Within PBEsol, Cr2Hf2N5V (R3m, no. 160) (remark: doubtful: the cells may differ in a second way, such as a distortion that only some of them made, so their differences needn't come from the stated change) is found to have a net magnetic moment of 0.1 μB per atom.
Within HSE06, LaGaV2O8 (P-3m1) is found to have a calculated band gap of 4.9 eV.
Within r²SCAN+D3(BJ)-ATM+SOC, Cd3Mg2Se4Te (Imm2, no. 44) is found to have a volume of 29 Å³ per atom.
Within r²SCAN+rVV10 with HSE06 band edges, interstitial Se in SrIn2Se4 (Fddd) (remark: further charges may be stable) is found to have an emission width at 300 K (hole capture at charge -2) of 0.43 eV.
B2Ni5 (Cmmm, no. 65) was studied in PBEsol+DMFT, where its largest lasting moment of a d shell in the paramagnet equals 0.297 μB, its largest instantaneous moment of a d shell equals 1.053 μB and its mass enhancement of the quasiparticles equals 1.826.
Within r2SCAN, Hf2GeC (P63/mmc) is found to have a mean interband ε2 from 800 to 2500 nm of 20.
CaIn4Ir (Pmma, no. 51) was studied in HSE06 with spin–orbit coupling, where its undoped Seebeck coefficient (c, 300 K) equals -1 μV/K, its undoped Seebeck coefficient (c, 600 K) equals -2 μV/K and its undoped Seebeck coefficient (c, 900 K) equals -4 μV/K.
BiSbCrO5 (P-1) was studied in PBE+U, where its volume equals 14 Å³ per atom.
CuF7TlZr (Cmcm, no. 63) was studied in r²SCAN+U, where its volume equals 15 Å³ per atom.
Within HSE06 with spin–orbit coupling, monoclinic gallium telluride (C2/m, no. 12) is found to have a undoped carriers of each sign (900 K) of 3.8e+15 per cm³.
Within r2SCAN, CoH6LiRb2 (P-3m1, no. 164) (remark: without LO-TO splitting) is found to have a highest zone-center phonon frequency of 1744 cm⁻¹.
the La3S4Se3Ta(13-40) surface (P6_3, no. 173) was studied in r2SCAN, where its surface energy equals 0.6 J/m².